First-principles data

LAK predicts that MnPdSb [I-4m2, no. 119] (remark: not the ground state) has a net moment of 0.00 μB per formula unit.
DFT-r2SCAN gives NiPdFe$_3$Mn [Pm, no. 6] (remark: another spin order may be lower) a magnetic moment of 12.88 μB per formula unit.
DFT-r2SCAN predicts that ZnNi$_3$Ti$_2$ [P-3m1, no. 164] (remark: the magnetic order is undecided) has a total magnetic moment of 0.00 μB/formula unit.
r2SCAN+rVV10 predicts that Fe2TaGa [Fm-3m] has a magnetic moment of 0.00 μB per formula unit.
DFT-r2SCAN gives TmTe [P63/mmc] (remark: 4f moments left out) a total spin moment per formula unit of 0.00 μB.
DFT-r2SCAN predicts that Cu$_3$MnBr$_6$O$_{18}$ [P-1, no. 2] (remark: the magnetic order is undecided) has a magnetic moment per formula unit of 4.00 μB.
DFT (LDA) predicts that ReSnTe$_4$ [C2/m, no. 12] has a total magnetic moment of 0.48 μB/formula unit.
r2SCAN+rVV10 gives MgPdIn [P4/mbm] a magnetic moment per formula unit of 0.00 μB.
DFT-r2SCAN predicts that Ti17O32 [Imm2] (remark: the magnetic order is undecided) has a net magnetic moment per formula unit of 0.68 μB.
r2SCAN+rVV10 gives Ba₂ThP₂S [P6₃/mmc] a total magnetic moment per formula unit of 0.00 μB.
r2SCANh gives KCu2NbS4 [Ama2] a net magnetic moment of 0.00 μB/formula unit.
r2SCAN+rVV10 predicts that CaSb2Br2 [R-3m] has a net moment of 0.00 μB per formula unit.
optB86b-vdW predicts that CrNb$_4$N$_5$ [I4/mmm, no. 139] (remark: not the ground state) has a magnetic moment of 2.65 μB per formula unit.
r2SCAN+rVV10 predicts that Cd$_2$SrCl$_6$ [P-31m, no. 162] has a net magnetic moment per formula unit of 0.00 μB.
DFT-r2SCAN gives BaNi3Au2 [P6/mmm] a net magnetic moment of 1.29 μB per formula unit.
r2SCAN+D4 gives Mo$_2$SeS$_3$ [P3m1, no. 156] a net moment of 0.00 μB per formula unit.
AM05 predicts that VSSe [P3m1, no. 156] (remark: doubtful) has a net magnetic moment of 0.00 μB per formula unit.
DFT-r2SCAN gives CaAgWReO8 [P2/c] a net moment of 0.00 μB/formula unit.
DFT-r2SCAN predicts that α-Zn$_3$P$_2$O$_8$ [C2/c, no. 15] has a magnetic moment of 0.00 μB/formula unit.
r2SCAN+rVV10 predicts that Sc2NiAs [Amm2] has a total magnetic moment per formula unit of 0.00 μB.
DFT-PBEsol predicts that TaNb5Co4Ni2 [Imm2] has a total spin moment per formula unit of 0.30 μB.
r2SCAN+U gives Cu2ScO4 [C2/c] a magnetic moment per formula unit of 0.00 μB.
DFT-r2SCAN gives Zn$_2$NiPd$_3$ [P4/mmm, no. 123] (remark: another spin order may be lower) a net magnetic moment per formula unit of 0.95 μB.
DFT-PBEsol gives NiSeO4 [Cmcm] (remark: not the ground state) a net moment per formula unit of 2.00 μB.
DFT (LDA) predicts that Sn$_2$InNi$_9$ [P-6m2, no. 187] (remark: another spin order may be lower) has a net magnetic moment of 3.30 μB per formula unit.
r2SCAN+U gives Nb$_{18}$Ti$_5$NiO$_{36}$ [P3, no. 143] (remark: the magnetic order is undecided) a net magnetic moment of 0.00 μB per formula unit.
r2SCAN+rVV10 predicts that Zn$_3$Tl$_4$F$_{10}$ [I4/mmm, no. 139] has a magnetic moment per formula unit of 0.00 μB.
DFT-r2SCAN gives Hf$_6$Ba$_8$O$_{19}$ [P4/mmm, no. 123] a net moment per formula unit of 0.00 μB.
DFT-PBE gives SnNi$_4$Sc [F-43m, no. 216] a magnetic moment per formula unit of 0.00 μB.
DFT-r2SCAN gives SnCuNiLi [F-43m, no. 216] a total spin moment of 0.00 μB/formula unit.
PBE+U gives Zn$_5$Ca$_4$EuGe$_5$ [P3m1, no. 156] (remark: another spin order may be lower) a total spin moment of 7.26 μB per formula unit.
r2SCAN+U predicts that Mn$_2$C$_3$O$_9$ [P1, no. 1] has a total spin moment of 4.00 μB per formula unit.